Calculated properties

Within r2SCAN+U, CoMnO3 in C2/m is found to have a mean atoms-in-molecules (AIM) basin volume for Co of 9.2 Å³, a mean atoms-in-molecules (AIM) basin volume for Mn of 6.8 Å³ and a mean atoms-in-molecules (AIM) basin volume for O of 11.4 Å³.
K3PbPu3Se8 in #166 was studied in r2SCAN+rVV10, where its calculated E_g (with SOC) equals 0.00 eV.
LaMoNAs in #129 was studied in PET-OMat-S (machine-learned potential), where its lowest Γ-point phonon frequency excluding acoustic modes (imaginary reported as negative) equals -59.04 1/cm.
the HgCd2Te2Se (100) surface in #36 (HgSe termination above Cd and, on the other side, Cd termination above Te) was studied in r2SCAN+rVV10, where its avg. surface energy γ_s equals 0.31 J/m2 and its average of the principal surface stresses (mean of both faces, tension positive) equals 0.2 N/m.
Within r2SCAN+rVV10, a-B-Si-Y-O-N (cation ratio B:Si:Y = 37:32:31, N/(N+O) = 0.5) (remark: a learned potential made the glass) is found to have a high-frequency dielectric constant of 3.69 and a static dielectric constant of 10.9.
S vacancy in Rb2GeS3 in C2/m (site 4i at 0.39 0 0.59) was studied in r2SCAN+rVV10 with HSE06 band edges (remark: further charges may be stable), where its emission linewidth at 300 K for electron capture by the +1 charge state equals 0.57 eV.
cubic YB12(110) grown on orthorhombic Ag2BaSnS4(100) was studied in r2SCAN+rVV10, where its shortest nearest-neighbour distance across the interface equals 1.83 Å and its interface dipole equals 0.201 eV.
Within r2SCAN, Ca3Zn4Al7 in #12 is found to have an imaginary part of the interband dielectric function at 3 eV of 16 and an imaginary part of the interband dielectric function at 5 eV of 4.5.
Within r2SCAN+U, Zn2GaV3O8 in #148 is found to have a Zn-site V_zz of 1.33 ×10²¹ V/m², an asymmetry parameter η of the Zn EFG tensor of 0.00, a Zn quadrupolar coupling magnitude of 3.92 MHz, a highest nuclear quadrupole resonance frequency of zinc of 1.18 MHz, a Ga-site V_zz of -1.41 ×10²¹ V/m² and an asymmetry parameter η of the Ga EFG tensor of 0.00.
Within SevenNet-0 (machine-learned potential), RbNaCdSe2 in Cccm is found to have a polycrystalline shear modulus in the Voigt-Reuss-Hill approximation of 5.12 GPa, a VRH Young's modulus of 13.65 GPa, a highest Γ-point phonon frequency of the simulation cell of 185.2 1/cm, a ν_VRH of 0.334, an isotropic aggregate V_P of 2.273 km s⁻¹ and a S-wave velocity of the polycrystalline material of 1.136 km s⁻¹.
Sc8Si5C in #82 was studied in r2SCAN, where its lowest Γ-point phonon frequency excluding acoustic modes (imaginary reported as negative) equals 64.99 1/cm.
Mg vacancy in Mg2Al2Se5 in P-3m1 (in the growth that favours it most) was studied in r2SCAN+rVV10 with HSE06 band edges, where its ΔH_f (E_F = E_VBM + E_g/2) equals 1.16 eV.